DFT results

Sc₄Ru₂PdZn intermetallic (No. 166) by r²SCAN => K0 128 GPa
silver magnesium gallium selenide (AgMgGaSe₃) (No. 8) by HSE => computed minimum vertical gap between the valence and conduction bands 1.31 eV, computed fundamental gap including spin–orbit effects 1.24 eV, mass density 4.74 g/cm³, formation energy with respect to competing phases 26 meV per atom
strontium zinc arsenide (Sr₂Zn₂As₃) (No. 12) by r²SCAN => C46 -3.1 GPa
Ca2ScSe3 (Fddd) by r²SCAN => principal EFG component Vzz at the Sc site 0.24 ×10²¹ V/m², EFG asymmetry parameter η at the Sc site 0.55, magnitude of CQ(Sc) 1.28 MHz, Sc NQR frequency ν_NQR (highest line) 0.266 MHz
KZn3(CO3)4 (R32) by r²SCAN => resistivity × MFP, worst axis 106 ×10⁻¹⁶ Ω m², spin polarization P of the electric current -100 %
ordered LaTa₀.₅Nb₀.₅O₄ (No. 8), 1 + 1 superlattice by GGA-PBEsol => V/N 13.5 Å^3/atom
RuSbP (No. 31) by r²SCAN with spin–orbit coupling (remark: The undoped crystal's own electrons and holes change the coefficient by 10 μV/K or more up to 10¹⁸ per cm³ at 300 K, up to 10²⁰ at 600 K and up to 10²⁰ at 900 K, and the second set's often at heavier doping and lower temperature too. Those values hang on the gap, and on giving electrons and holes the same relaxation time. r2SCAN usually makes a gap too narrow. HSE06 gives these bands a gap of 0.61 eV) => intrinsic charge-carrier density (ni, 300 K) 4.1e+17 per cm³, intrinsic charge-carrier density (ni, 600 K) 1.2e+19 per cm³, intrinsic charge-carrier density (ni, 900 K) 5.2e+19 per cm³
Po₂Bi₂S, nanosheet, two layers, parallel, Po over S by HSE06+D3 => conduction band minimum below the vacuum level 4.32 eV
titanium manganese cobalt germanide (TiMnCoGe) (No. 216), at 600 K by r²SCAN => frequency ω at which the normalized cumulative κL reaches 50% 154 cm^-1, frequency ω at which the normalized cumulative κL reaches 90% 272 cm^-1
cobalt chromium selenide (CoCrSe₂) (No. 25), at 300 K by r²SCAN+rVV10 (remark: metallic, and in good metals electrons carry most of the heat; the lattice part leaves out scattering by electrons, so may be too high) => lattice thermal conductivity κL in the a direction 12 W/(m K), lattice thermal conductivity along [010] 13 W/(m K), phonon thermal conductivity parallel to c 1.8 W/(m K)
ordered Ba₀.₅Sr₀.₅Zn₂ (No. 44) by r²SCAN => C_abs/V of a small sphere in water (400–700 nm) 19 μm²/μm³, C_abs/V of a small sphere in water (700–1350 nm) 6.6 μm²/μm³
Sc₄Pt₂Zn₅ intermetallic (No. 10) by r²SCAN => real permittivity ε′ at 633 nm -8.7, ε2 at 633 nm 12
BaMg₂P₂O₈ (No. 147), -3% biaxial strain in the (0001) plane by HSE (remark: doubtful) => orientationally averaged effective hole mass (harmonic average) 4.845 m0
VOI₂ (No. 71) by HSE => computed Eg 0.00 eV
hexagonal zinc thioindate (No. 164) by r²SCAN+rVV10 => energy above the ground-state hull 83 meV per atom, atomisation energy per atom 3.51 eV/atom, mass density 4.34 g/cm³ [lab value: ZnIn2S4 (layered hexagonal): density 4.38 g/cm³]
AgRhS2 (R-3m), electrons by HSE06 with spin–orbit coupling => absolute Seebeck coefficient S(T = 300 K) at doping level N = 1e+18 cm⁻³ -508 μV K⁻¹, absolute Seebeck coefficient S(T = 300 K) at doping level N = 1e+19 cm⁻³ -312 μV K⁻¹, absolute Seebeck coefficient S(T = 300 K) at doping level N = 1e+20 cm⁻³ -135 μV K⁻¹, absolute Seebeck coefficient S(T = 300 K) at doping level N = 1e+21 cm⁻³ -37 μV K⁻¹